Calculated properties

In2Hg3S6 [R3, No. 146]; r2SCAN+rVV10; shear elastic modulus: 13 GPa; Young's modulus: 35 GPa
InCuZrHf [P4mm, No. 99]; DFT (r2SCAN); shear elastic modulus: 42.4 GPa; Young's modulus: 113 GPa; Poisson's ratio ν: 0.34; crystallographic density D_x: 9.69 g/cm^3; hydrostatic bulk modulus: 115 GPa; elastic anisotropy (universal index): 0.52